First-principles data

hexagonal SrY3Ru (space group #194) was studied in r²SCAN (remark: metallic, and in good metals electrons carry most of the heat), where its bulk over shear modulus equals 1.50, its longitudinal sound speed equals 3.64 km/s, its transverse sound speed equals 2.16 km/s, its mean sound speed equals 2.39 km/s, its Debye temperature equals 223 K and its minimum lattice thermal conductivity equals 0.43 W/(m K).
tetragonal Ag2HgO2 (space group #96) was studied in r²SCAN, where its bulk over shear modulus equals 3.80, its longitudinal sound speed equals 2.81 km/s, its transverse sound speed equals 1.24 km/s, its mean sound speed equals 1.40 km/s, its Debye temperature equals 165 K and its minimum lattice thermal conductivity equals 0.46 W/(m K).